La3(SeO3)4F (space group #186) / r2SCAN / splitting of the top two valence bands 0.00 eV
C7H5BrN2S (space group #2) / r2SCAN+rVV10 / splitting of the top two valence bands 0.00 eV
KBiSn2Br8 (space group #10) / r2SCAN+rVV10 / splitting of the top two valence bands 0.53 eV
Ca3Ce2HfP6 (space group #12) / r2SCAN / splitting of the top two valence bands 0.00 eV
CsRbGeSeS2 (space group C2/m) / r2SCAN+rVV10 / splitting of the top two valence bands 0.10 eV
Ba4Ge3S9Cl2 (space group #173) / r2SCAN+rVV10 / splitting of the top two valence bands 0.00 eV
C12H10O4S2 (space group P-1) / r2SCAN+rVV10 / splitting of the top two valence bands 1.17 eV
Cs2RbTlO3 (space group C2/m) / r2SCAN+rVV10 / splitting of the top two valence bands 0.00 eV